DFT results

SevenNet-l3i5 (machine-learned potential) predicts that KAgBa2Sb2 (P-6m2) has a conventional cell volume of 445.5 Å³ and a number of formula units Z of 2.